Calculated properties

* Ti4Sn2CO (#164): DFT (r2SCAN) bulk elastic modulus 140 GPa
* Ca6Zn2Sn (#71): DFT (r2SCAN) volume 30.7 A^3/atom
* Sr3Mn2TiO9 (P-3m1): r²SCAN+U ΔE_hull 11 meV atom⁻¹, crystallographic density Dx 5.55 g/cm3
* Y2PtP2S (#8): r²SCAN+rVV10 total magnetic moment per atom 0.00 μB per atom